Computed values

* Nb₈CrRh₂₃ in P4/mmm: r²SCAN unit cell volume (Z = 1) 463.0 Å³, volume per atom 14.47 Å³
* K₂Co₂PaO₆ in P1: r²SCAN+U unit cell volume 183.1 Å³, number of formula units Z 1
* Li₂Ta₂Se₃S in P3m1: HSE06 unit cell volume (8 atoms) 137.1 Å³
* SiSbSe₃ in R3̄: r²SCAN+D3(BJ) unit cell volume (hexagonal axes) 789.3 Å³, number of atoms in the cell 30, volume per atom 26.31 Å³
* TiTaZn₄ in P4/mmm: HSE06 unit cell volume (6 atoms) 91.74 Å³
* DyZnPO in R3̄m: r²SCAN unit cell volume (hexagonal axes, 24 atoms) 392.2 Å³
* Co₅In in Cmmm: r²SCAN unit cell volume (12 atoms) 150.8 Å³
* Zn₃GeS₂Se₂ in Cmmm: r²SCAN unit cell volume 292.8 Å³, number of formula units Z 2
* MgZnZr₆O₂ in Fm3̄m: HSE12 unit cell volume 703.3 Å³, number of formula units Z 4
* Ca3Cd2AsP3 in Cm: PET-OMAD-S (machine-learned potential) unit cell volume (18 atoms) 394.9 Å³
* Mg₅Ag₆Cd in C2/m: PET-OMat-S (machine-learned potential) unit cell volume (Z = 2) 447.8 Å³
* Ba2PbBrCl5 in Cm: r²SCAN unit cell volume (18 atoms) 587.2 Å³
* La₄Se₃O in Pm3̄m: LDA unit cell volume 196.9 Å³, number of atoms in the cell 8
* TbS2 in P21/c: HSE06 unit cell volume (12 atoms) 242.4 Å³
* Cd₂P₂Se₆ (cadmium phosphorus triselenide) in C2/m: r²SCAN+rVV10 unit cell volume 504.0 Å³, number of formula units Z 2
* GaAlSe₃ in R32: PBE unit cell volume (hexagonal axes, Z = 6) 651.3 Å³
* GeBiSbS4 in I-4m2: PET-MAD-S 1.6 (machine-learned potential) unit cell volume 334.9 Å³, number of formula units Z 2
* FeB-type hafnium monosilicide in Pnma: PBEsol unit cell volume (Z = 4) 133.4 Å³
* Ta₂MoWSi₂C₆ in Cm: HSE06 unit cell volume (24 atoms) 294.1 Å³
* Bi₄NO₄Cl in C2/m: PBEsol unit cell volume 350.6 Å³, number of atoms in the cell 20
* TiSSe in Cmc2₁: r²SCAN+D3(BJ) unit cell volume 248.8 Å³, number of formula units Z 4
* Cd₂Zn₂S₃Te in R3m: SevenNet-l3i5 (machine-learned potential) unit cell volume (hexagonal axes, 24 atoms) 605.0 Å³
* RhCo₂Pt₂Al₅ in P4/mmm: HISS (remark: doubtful) unit cell volume 131.7 Å³, number of formula units Z 1
* TaS2 in R-3m: r²SCAN+D3(BJ) unit cell volume (hexagonal axes, 9 atoms) 178.0 Å³, volume per atom 19.78 Å³
* Y2Sc3N5 in Immm: PET-MAD-S 1.6 (machine-learned potential) unit cell volume 254.6 Å³, number of formula units Z 2
* Cs₂FeO(AsO₄) in Ama2: r²SCAN+U unit cell volume 776.5 Å³, number of formula units Z 4
* SiB₂₀P₂₀ in I4̄m2: r²SCAN unit cell volume (Z = 4) 1940 Å³
* CsK₂Lu₃O₆ in P6₃/mmc: HSE06 unit cell volume (24 atoms) 387.6 Å³
* brookite TiO2 in Pbca: PBEsol unit cell volume 255.7 Å³, number of atoms in the cell 24, volume per atom 10.65 Å³
* ordered In₀.₅Ga₀.₅ in P2₁/m: r²SCAN unit cell volume 89.84 Å³, number of atoms in the cell 4
* CoAlCrS₄ in P3m1: r²SCAN+rVV10 unit cell volume 129.9 Å³, number of atoms in the cell 7
* CaRhF6 in R-3m: SevenNet-0 (machine-learned potential) unit cell volume (hexagonal axes) 304.7 Å³, number of atoms in the cell 24